First-principles data

DFT (LDA) predicts that NbTiBa₂S₆ (space group P3̄m1) has a cell volume V of 217.0 Å³ and a number of formula units Z of 1.

DFT-r2SCAN predicts that Ba2GaTaO6 (space group P4/mmm) has a cell volume V of 132.7 Å³, a number of formula units Z of 1 and a volume per atom of 13.27 Å³.

HSE12s predicts that HfIr (space group P4/mmm) has a cell volume V of 34.44 Å³ and a number of atoms in the cell of 2.

PBE+U predicts that Pt₂NiP₂O₁₀ (space group P2₁/c) has a cell volume V of 355.5 Å³, a number of atoms in the cell of 30 and a volume per atom of 11.85 Å³.

PBE+D3 gives Ni₁₃Nd₃B₂ (space group P6/mmm) a cell volume V of 232.6 Å³ and a number of formula units Z of 1.

r2SCAN+U gives V₂Mn₃Ca₂Sr₇O₂₀ (space group C2/m) a cell volume V of 937.0 Å³, a number of formula units Z of 2 and a volume per atom of 13.78 Å³.

DFT-r2SCAN gives SrZrIr2Al (space group I-4m2) a cell volume V (10 atoms) of 209.8 Å³ and a volume per atom of 20.98 Å³.

r2SCAN+D3(BJ)-ATM+SOC predicts that krypton (space group Pm3̄n) has a cell volume V (8 atoms) of 397.8 Å³ and a volume per atom of 49.72 Å³.

DFT-r2SCAN predicts that AgLuGe (space group P6̄2m) has a cell volume V of 176.4 Å³, a number of atoms in the cell of 9 and a volume per atom of 19.60 Å³.

DFT-r2SCAN predicts that NbTaRb₂O₆ (space group Pmm2) has a cell volume V (10 atoms) of 135.4 Å³ and a volume per atom of 13.54 Å³.

DFT-r2SCAN gives IrFeZr₄ (space group I422) a cell volume V (12 atoms) of 237.8 Å³.

DFT-PBEsol predicts that platinum has a cell volume V (4 atoms) of 60.05 Å³ and a volume per atom of 15.01 Å³.